DFT results

Crystal	Space group	Method	Result	observed
Ge	P4$_2$/mnm, #136	DFT-LDA	lowest zone-center optical phonon frequency (negative if imaginary) 48.44 cm-1; mean coefficient of linear thermal expansion at room temperature 5.683 10⁻⁶/K; Gruneisen gamma at room temperature 0.674; C$_p$ at room temperature 23.20 J/(mol K); entropy at 298.15 K 32.64 J/(mol K)	Ge (Fd-3m): Grüneisen parameter 0.72 (298 K); Ge (diamond cubic, Fd-3m): heat capacity 22.2 J/(mol K) (293 K), standard entropy 7.432 cal/(mol K) (298.15 K); Ge (diamond, Fd-3m): linear thermal expansion coefficient 5.8 10⁻⁶/K
La$_4$RhGa$_3$	Pmm2, #25	r²SCAN	hull distance 30 meV atom⁻¹; cohesive energy E$_c$ 4.40 eV atom⁻¹; DOS(E$_F$) 0.84 per eV per atom; unrenormalized Sommerfeld coefficient γ$_0$ 15.84 mJ/(mol K²); crystal density 6.75 g cm⁻³	-